crystal, symmetry, functional, remark, result
C9H14BrNO, Cc, r2SCAN+rVV10, -, unit cell volume 876.7 Å³; number of atoms in the cell 104; volume per atom 8.430 Å³
yttrium iodide YI3, P-31m, rev-vdW-DF2, -, unit cell volume (8 atoms) 338.4 Å³
yttrium palladium oxide Y2Pd2O5, P42/m, r2SCAN+D3(BJ)-ATM, -, unit cell volume 222.5 Å³; number of formula units Z 2
MoTeO6, Pmn21, rev-vdW-DF2, -, unit cell volume (Z = 2) 194.7 Å³; volume per atom 12.17 Å³
magnesium hafnium oxide MgHf2O5, Cmcm, r²SCAN, -, unit cell volume (Z = 4) 418.8 Å³
Sr2TiGeO6, P4/mmm, r²SCAN, -, unit cell volume 114.5 Å³; number of atoms in the cell 10
Be3CdSeTe3, Amm2, HSE03, -, unit cell volume 383.9 Å³; number of atoms in the cell 16
alpha-GaLiO2, -, PBEsol, -, "unit cell volume (hexagonal axes, 12 atoms) 106.0 Å³"
copper silicide Cu2Si, P-62m, SCAN+rVV10, -, unit cell volume (Z = 3) 106.3 Å³; volume per atom 11.81 Å³
K2FeSe2, Ibam, HISS, doubtful: it relaxed to a cell whose proportions differ from the given one's by over 8%, unit cell volume (20 atoms) 609.0 Å³; volume per atom 30.45 Å³
2H-WSe2, -, LDA, -, unit cell volume 116.8 Å³; number of atoms in the cell 6
PbB2GeO6, R-3, PBEsol, -, unit cell volume (hexagonal axes) 330.8 Å³; number of formula units Z 3